Q: What does r2SCAN with spin–orbit coupling give for p-type carriers in orthorhombic AlCuSeTe (space group I2_12_12_1, orthorhombic) (remark: The undoped crystal's own electrons and holes change the coefficient by 10 μV/K or more up to 10¹⁸ per cm³ at 900 K, and the second set's often at heavier doping and lower temperature too. Those values hang on the gap, and on giving electrons and holes the same relaxation time. r2SCAN usually makes a gap too narrow. HSE06 gives these bands a gap of 1.70 eV)?
A: The peak τ-scaled power factor σS²/τ at 300 K under the constraint abs(S) ≥ 100 μV K⁻¹ is 8.1 ×10¹⁰ W/(m K² s).

Q: What does r2SCAN give for orthorhombic AlO (space group Immm, orthorhombic)?
A: The ⟨ε∞⟩ is 4.225 and the directionally averaged long-wavelength refractive index is 2.055.

Q: What does r2SCAN give for CrB-type YSi (space group Cmcm)?
A: The elastic stiffness constant C44 is 51.7 GPa, the elastic stiffness constant C55 is 104 GPa and the elastic stiffness constant C66 is 63.7 GPa.

Task: estimate the r2SCAN+rVV10 result for NaBaAs (space group P-62m).
Answer: energy above hull (E_hull) 0.0 meV/atom, cohesive energy of the solid 3.22 eV atom⁻¹ and calculated density 4.37 g/cm³

Task: estimate the TM result for orthorhombic Hg2MgTe3 (space group Cmc2_1, orthorhombic).
Answer: electron band mass 0.07 m0

Task: estimate the r2SCAN result for hexagonal Cd3Rh2Tb3 (space group P-62m, hexagonal).
Answer: K0 81 GPa

Task: estimate the r2SCAN+rVV10 result for a monoclinic Se4Y3(0 0 1) slab (space group C2/m, monoclinic) (Se termination above Y).
Answer: surface energy 0.62 J m⁻²

Task: estimate the r2SCAN+rVV10 result for the YAlO3(001) (orthorhombic perovskite structure)/TiN(001) interface.
Answer: film–substrate separation 1.98 angstrom

Q: What does r2SCAN give for rhombohedral Cu3FS3Te (space group R3m, rhombohedral) (remark: signs depend on the cell's orientation)?
A: The linear electro-optic coefficient r22 is -4.69 pm/V, the linear electro-optic coefficient r33 is -3.13 pm/V, the linear electro-optic coefficient r13 is 1.82 pm/V and the linear electro-optic coefficient r51 is 0.28 pm/V.

Task: estimate the PBEsol result for the (10-10) surface of YRu2 (space group P63/mmc) (9.0 Å film).
Answer: surface energy 2.10 J m⁻²

Task: estimate the r2SCAN result for monoclinic AcInLaN3 (space group P2_1/m, monoclinic).
Answer: EFG Vzz (La) -16.0 ×10²¹ V/m², EFG asymmetry parameter η at the La site 0.28, La quadrupolar coupling constant CQ (absolute value) 79.9 MHz, highest ν_NQR(La) 17.0 MHz, EFG Vzz (In) 9.55 ×10²¹ V/m² and EFG asymmetry parameter η at the In site 0.59

Task: estimate the r2SCAN result for tetragonal BaO4SrZr (space group I4mm, tetragonal).
Answer: ΔHf -3.37 eV atom⁻¹

Task: estimate the HISS result for monoclinic C2HfN2W3 (space group C2/m, monoclinic).
Answer: density of states N(E) averaged over approximately EF ± 0.2 eV 0.086 states/eV per atom

Q: What does HSE06 give for cubic AlAu (space group P2_13, cubic)?
A: The density of states N(E) averaged over approximately EF ± 0.2 eV is 0.169 states/eV per atom.

Task: estimate the r2SCAN result for TiRh5Ga4 (space group P4/mmm).
Answer: volume per atom 13.8 A^3/atom

Task: estimate the r2SCAN with HSE06 band edges result for a Ba vacancy (VBa) in cubic BaF2 (remark: further charges may be stable).
Answer: emission linewidth at 300 K for electron capture by the -1 charge state 1.05 eV

Q: What does r2SCAN give for trigonal O6Sn2Zr (space group P-31m, trigonal)?
A: The bulk/shear modulus ratio is 1.99, the longitudinal sound velocity vL is 7.26 km s⁻¹, the transverse sound velocity is 3.98 km s⁻¹, the vm is 4.44 km s⁻¹, the Debye temp. is 574 K and the minimum lattice thermal conductivity κ_min is 1.6 W m⁻¹ K⁻¹.

Task: estimate the r2SCAN result for Nb3C2P (space group P63/mmc).
Answer: Nb 4d PDOS at EF (states/eV/Nb atom) 0.71, C 2p PDOS at EF (states/eV/C atom) 0.25 and P 3p PDOS at EF (states/eV/P atom) 0.21

Task: estimate the r2SCAN+rVV10 result for rhombohedral La8P3SbTe4 (space group R-3m, rhombohedral).
Answer: real part of the relative permittivity at 633 nm 7.5 and Im(ε) at 633 nm 2.3

Task: estimate the HSE06 result for Al2S3 (space group R-3c).
Answer: calculated energy band gap 3.37 eV
In experiments on Al2S3 (P61), the band gap is 4.1 eV.

Q: What does r2SCAN+rVV10 give for orthorhombic AlCuNb (space group Imma, orthorhombic) (lattice fixed to that of ZrCuAl)?
A: The density of states N(E) averaged over approximately EF ± 0.2 eV is 0.549 states/eV per atom.

Q: What does a learned potential, on slabs that it relaxed and DFT didn't give for monoclinic O4PSm (space group P2_1/c, monoclinic)?
A: The mean surface energy γ of the equilibrium morphology (slabs relaxed by ML force field, not by DFT) is 0.89 J m⁻², the area fraction of the dominant facet family in the Wulff shape (MLIP-relaxed slabs, no DFT relaxation) is 46 %, the flatness of the Wulff polyhedron based on surface slabs relaxed only with a machine-learned force field is 1, the elongation of the Wulff polyhedron based on surface slabs relaxed by a machine-learned force field instead of DFT is 1.61 and the Wulff shape sphericity (MLIP-relaxed slabs, no DFT relaxation) is 0.871.

Task: estimate the r2SCAN result for Ca3Si2O6(OH)2·2H2O (space group Cc).
Answer: shear modulus G 35.2 GPa, Young's modulus E 91.5 GPa, Poisson's ratio (μ) 0.30, calculated density 2.67 g/cm³, bulk modulus of elasticity 74.7 GPa and universal anisotropic index 0.41
Measurements on it find a density of 2.646 g/cm³ (afwillite, X-ray density).

Task: estimate the r2SCAN+rVV10 result for a trigonal InS3Si(2-1-15) slab (space group P-31m, trigonal) (S (out of In2S6) termination above 3 S (out of In2S6), Si, In2S3 (out of In2S6), Si, Si, In2S5 (out of In2S6) and Si).
Answer: E − E_VBM of occupied surface states 0.93 eV and directionally averaged tensile surface stress 0.2 N/m

Task: estimate the r2SCAN with spin–orbit coupling result for conduction electrons in orthorhombic Rb2Se3 (space group Cmc2_1, orthorhombic) (remark: The undoped crystal's own electrons and holes change the coefficient by 10 μV/K or more up to 10¹⁸ per cm³ at 900 K, and the second set's often at heavier doping and lower temperature too. Those values hang on the gap, and on giving electrons and holes the same relaxation time. r2SCAN usually makes a gap too narrow. HSE06 gives these bands a gap of 1.55 eV).
Answer: Seebeck coefficient S at T = 600 K and doping concentration 1e+18 cm⁻³ -562 μV K⁻¹, Seebeck coefficient S at T = 600 K and doping concentration 1e+19 cm⁻³ -365 μV K⁻¹, Seebeck coefficient S at T = 600 K and doping concentration 1e+20 cm⁻³ -180 μV K⁻¹ and Seebeck coefficient S at T = 600 K and doping concentration 1e+21 cm⁻³ -41 μV K⁻¹

Task: estimate the HSE06 result for VCr3 (space group Immm).
Answer: K0 275 GPa

Task: estimate the r2SCAN result for monoclinic AgCu3 (space group C2/m, monoclinic).
Answer: mean imaginary part of the interband dielectric function from 800 to 2500 nm 5.1

Task: estimate the r2SCAN+rVV10 result for monoclinic Na2Te3Th (space group C2/m, monoclinic).
Answer: minimum Th–Te interatomic distance 3.13 angstrom and minimum Na–Te interatomic distance 3.17 angstrom

Q: What does HSEsol give for tetragonal As4BeGeHgSi (space group I-4, tetragonal)?
A: The calculated minimum direct band gap is 1.33 eV, the calculated band gap including spin-orbit coupling is 0.97 eV, the calculated density is 5.95 g/cm³ and the signed distance to the hull of all other phases (positive above) is 35 meV/atom.

Task: estimate the r2SCAN result for monoclinic AgY5 (space group C2/m, monoclinic).
Answer: density of electronic states at εF 0.94 per eV per atom

Task: estimate the r2SCAN+rVV10 result for orthorhombic La4OP2Sb (space group Cmcm, orthorhombic).
Answer: reflectance (λ = 450 nm) 33 %, reflectance (λ = 550 nm) 33 %, reflectance (λ = 633 nm) 32 % and reflectance (λ = 650 nm) 31 %

Task: estimate the r2SCAN with spin–orbit coupling result for orthorhombic BaLaLiTe3 (space group Cmcm, orthorhombic).
Answer: valence-band spin splitting 0.00 meV, valence-band linear Rashba/Dresselhaus spin-splitting coefficient 0.00 eV Å, conduction-band spin splitting 0.00 meV and spin-splitting coefficient αCB 0.00 eV Å